Calculated properties

Calculations on MgPtIn (F-43m) with LAK yield a unit cell volume (12 atoms) of 262.4 Å³ and a volume per atom of 21.87 Å³.
With r²SCAN, we obtain for LiAlB2O5 (C2/c) a volume of the unit cell (Z = 8) of 805.7 Å³.
With PET-OMat-S (machine-learned potential), we obtain for ZrWN (P3m1) a cell volume V (Z = 1) of 42.11 Å³ and a volume per atom of 14.04 Å³.
Calculations on FrRhF6 (R-3) with r²SCAN+rVV10 yield a cell volume V (hexagonal axes, Z = 3) of 412.6 Å³.
With r²SCAN+U, we obtain for Zn2Fe3VO8 (C2/m) a unit cell volume (28 atoms) of 300.2 Å³ and a volume per atom of 10.72 Å³.
Calculations on Y3SiSe2 (Immm) with r²SCAN yield a cell volume (12 atoms) of 293.8 Å³.
Calculations on Ba2Mn3CoAs4 (C2/m) with r²SCAN yield a volume of the unit cell of 909.6 Å³, a number of atoms in the cell of 40 and a volume per atom of 22.74 Å³.
With r²SCAN, we obtain for Dy2AuZn16 (R3m) a unit-cell volume (hexagonal axes, 57 atoms) of 885.8 Å³ and a volume per atom of 15.54 Å³.
Calculations on Ba2YS3 (P-3m1) with r²SCAN yield a conventional cell volume (6 atoms) of 168.5 Å³.
With r²SCANh, we obtain for AgRhSe2 (R3m) a conventional cell volume (hexagonal axes, 12 atoms) of 248.4 Å³.
Calculations on BaPb2(SO4)3 (P1) with r²SCAN yield a unit cell volume of 987.1 Å³, a number of atoms in the cell of 72 and a volume per atom of 13.71 Å³.
With r²SCAN, we obtain for Hf8Zr7TaO32 (P1) a conventional cell volume (48 atoms) of 538.1 Å³.
Calculations on Cs2Pd3ScF12 (R-3m) with r²SCAN yield a volume of the unit cell (hexagonal axes) of 950.9 Å³, a number of atoms in the cell of 54 and a volume per atom of 17.61 Å³.
With optPBE-vdW, we obtain for K4Pd2S3O3 (Cm) a unit cell volume of 475.3 Å³ and a number of atoms in the cell of 24.
Calculations on cubic Ag2O (Pn-3m) with PET-MAD-S 1.6 (machine-learned potential) yield a cell volume V (Z = 2) of 108.1 Å³.
With r²SCAN+D4, we obtain for CuCO2F (I-42m) a cell volume V of 551.2 Å³ and a number of formula units Z of 8.
Calculations on CsRbTlSb (Imm2) with r²SCAN+rVV10 yield a unit cell volume (8 atoms) of 336.2 Å³.
Calculations on InGaNSb (Pmn21) with optPBE-vdW yield a volume of the conventional unit cell (Z = 2) of 178.1 Å³.
With r²SCAN+D3(BJ), we obtain for RbH2I (Pmmn) a cell volume V (8 atoms) of 217.9 Å³.
With PET-MAD-S 1.6 (machine-learned potential), we obtain for Ta3NbRu12 (Im-3m) a volume of the unit cell (32 atoms) of 466.0 Å³.
With rVV10, we obtain for SiSbSe3 (R-3) a unit cell volume (hexagonal axes, 30 atoms) of 815.9 Å³.
Calculations on GaVC2 (Cm) with PBEsol yield a unit-cell volume of 472.9 Å³ and a number of atoms in the cell of 40.
With r²SCAN, we obtain for Ba6La3Cu6Ta3O25 (Pmm2) a cell volume V of 573.6 Å³ and a number of atoms in the cell of 43.
With PBEsol, we obtain for Mg6Rh2Pd (P-3m1) a unit cell volume (9 atoms) of 149.2 Å³.